DFT results

TiGe3O6 (space group #123) by PBEsol → unit cell volume 108.8 Å³, number of atoms in the cell 10, volume per atom 10.88 Å³
SrHfN2 (space group #129) by r2SCAN → unit-cell volume (8 atoms) 133.3 Å³
CdMg2O3 (space group #36) by PBEsol → volume of the unit cell (Z = 4) 312.3 Å³
α-quartz SiO2 (space group P3121) by PBE → cell volume 120.9 Å³, number of atoms in the cell 9
half-Heusler MgPtSb (space group #216) by PBEsol → unit cell volume 247.2 Å³, number of formula units Z 4, volume per atom 20.60 Å³
Au2Ga2Sb (space group #194) by r2SCAN → cell volume V (10 atoms) 209.7 Å³
Cu2AgAu (space group #10) by LDA → cell volume 55.72 Å³, number of atoms in the cell 4
MnCu7 (space group #139) by MACE-MPA-0 (machine-learned potential) → volume of the unit cell (16 atoms) 198.1 Å³, volume per atom 12.38 Å³